Hg6(PF6)Te4F3 (space group R3), gap: HSE06, wavelength: 589, thickness: 500 by an independent-particle absorption spectrum with spin-orbit coupling (r²SCAN, with HSE06's shift) -> calculated optical absorption edge minus bandgap (with SOC) 0.11 eV, refractive index at 589 nm including spin-orbit coupling 2.12, birefringence at 589 nm with SOC 0.014